{"formula": "Ba₂WInO₆", "sg": "Fm3̄m", "xc": "PET-OMat-S (machine-learned potential)", "unit cell volume (40 atoms) [Å³]": 591.9, "volume per atom [Å³]": 14.80}
{"formula": "Cs₂NiAlO₄", "sg": "I4̄", "xc": "r2SCAN+U", "unit cell volume [Å³]": 277.0, "number of atoms in the cell": 16, "volume per atom [Å³]": 17.31}
{"formula": "CsLiTeBr6", "sg": "P312", "xc": "r²SCAN", "unit cell volume [Å³]": 355.2, "number of atoms in the cell": 9}
{"formula": "Lu₂Zr₂O₇", "sg": "C2/m", "xc": "PBE0", "unit cell volume [Å³]": 348.7, "number of atoms in the cell": 22}
{"formula": "Ba₂CaSbO₅F", "sg": "I4mm", "xc": "r²SCAN", "unit cell volume (Z = 2) [Å³]": 307.4, "volume per atom [Å³]": 15.37}
{"formula": "Cs₂TiSiS₆", "sg": "P1̄", "xc": "r2SCAN+rVV10", "unit cell volume (Z = 2) [Å³]": 583.6}
{"formula": "LaAgGa₆", "sg": "P4/mmm", "xc": "r²SCAN", "unit cell volume (8 atoms) [Å³]": 158.1}
{"formula": "Ba₂Si₂HF", "sg": "R3m", "xc": "r²SCAN", "unit cell volume (hexagonal axes) [Å³]": 412.4, "number of formula units Z": 3}
{"formula": "Ir3Ni", "sg": "P4/mmm", "xc": "r²SCAN", "unit cell volume (Z = 1) [Å³]": 53.54}
{"formula": "InSb", "xc": "optB86b-vdW", "unit cell volume [Å³]": 284.7, "number of atoms in the cell": 8}
{"formula": "ordered Ba₀.₂₅Sr₀.₇₅O", "sg": "Pm3̄m", "xc": "r²SCAN", "unit cell volume [Å³]": 146.5, "number of atoms in the cell": 8}
{"formula": "Ni5PdGe3", "sg": "Amm2", "xc": "HISS", "remark": "doubtful: it relaxed to a cell whose proportions differ from the given one's by over 8%", "unit cell volume [Å³]": 217.9, "number of formula units Z": 2, "volume per atom [Å³]": 12.11}
{"formula": "Ti₃Fe", "sg": "Immm", "xc": "r²SCAN", "unit cell volume [Å³]": 120.8, "number of formula units Z": 2}
{"formula": "In4SbAs3", "sg": "P3m1", "xc": "PBEsol", "unit cell volume (8 atoms) [Å³]": 238.4}
{"formula": "Ca2Pt2Cd", "sg": "Immm", "xc": "HSE06", "unit cell volume (10 atoms) [Å³]": 225.7}
{"formula": "Pt₄Au₅P", "sg": "Cmcm", "xc": "r²SCAN", "unit cell volume [Å³]": 656.0, "number of atoms in the cell": 40, "volume per atom [Å³]": 16.40}
{"formula": "K₄AcNp₃O₁₂", "sg": "C2/m", "xc": "r2SCAN+U", "unit cell volume (Z = 2) [Å³]": 662.0}
{"formula": "Zr₃CuO", "sg": "Cmcm", "xc": "r²SCAN", "unit cell volume (20 atoms) [Å³]": 328.6}
{"formula": "Pb2Hg2SeTe3", "sg": "Pmm2", "xc": "PBEsol", "unit cell volume [Å³]": 232.0, "number of atoms in the cell": 8}
{"formula": "Cr₂HfVN₄", "sg": "R3m", "xc": "PBEsol", "unit cell volume (hexagonal axes, 24 atoms) [Å³]": 221.4, "volume per atom [Å³]": 9.226}
{"formula": "ZrScTi₂Ni₈Ga₄", "sg": "I4/mmm", "xc": "PET-OMat-S (machine-learned potential)", "unit cell volume (32 atoms) [Å³]": 428.1, "volume per atom [Å³]": 13.38}
{"formula": "Na₃H₂F", "sg": "I4/mmm", "xc": "r2SCAN+D4", "unit cell volume [Å³]": 155.7, "number of formula units Z": 2, "volume per atom [Å³]": 12.98}
{"formula": "HgCdS₂", "sg": "P3m1", "xc": "PBE+D3(BJ)", "unit cell volume [Å³]": 102.4, "number of formula units Z": 1}
{"formula": "NaLiRaSnSe₄", "sg": "I4̄", "xc": "PBEsol", "unit cell volume (16 atoms) [Å³]": 454.7}